DFT results

Calculations on K2AsP2 [Fmmm, #69] with r²SCAN+SOC yield a band gap E_g including spin-orbit coupling (r2SCAN) of 0.82 eV.

Calculations on Ti3Y4GeO14 [R-3m, #166] with r²SCAN+SOC yield a band gap E_g including spin-orbit coupling (r2SCAN) of 3.24 eV.

With r²SCAN+SOC, we obtain for Tl2RbGeS3 [C2/m, #12] a band gap E_g including spin-orbit coupling (r2SCAN) of 1.66 eV.

With r²SCAN+SOC, we obtain for AlNbP2O12S [Cc, #9] a band gap E_g including spin-orbit coupling (r2SCAN) of 3.25 eV.

Calculations on ZrCsF5 [P4/mmm, #123] with r²SCAN+SOC yield a band gap E_g including spin-orbit coupling (r2SCAN) of 6.69 eV.

With r²SCAN+SOC, we obtain for C16H14CdN6 [P2_1/c, #14] a band gap E_g including spin-orbit coupling (r2SCAN) of 2.13 eV.

With r²SCAN+SOC, we obtain for Ag5SiO4 [Pnnm] a band gap E_g including spin-orbit coupling (r2SCAN) of 0.83 eV.

Calculations on ZrCaGeO5 [C2/c, #15] with r²SCAN+SOC yield a band gap E_g including spin-orbit coupling (r2SCAN) of 4.53 eV.

With r²SCAN+SOC, we obtain for CdYCsTe3 [Cmcm, #63] a band gap E_g including spin-orbit coupling (r2SCAN) of 1.65 eV.

With r²SCAN+SOC, we obtain for SrMgC2O6 [R-3, #148] a band gap E_g including spin-orbit coupling (r2SCAN) of 5.73 eV.

With r²SCAN+SOC, we obtain for InLiTeSe [I2_12_12_1, #24] a band gap E_g including spin-orbit coupling (r2SCAN) of 1.81 eV.

Calculations on LuSb2O4I [P4/mmm] with r²SCAN+SOC yield a band gap E_g including spin-orbit coupling (r2SCAN) of 0.91 eV.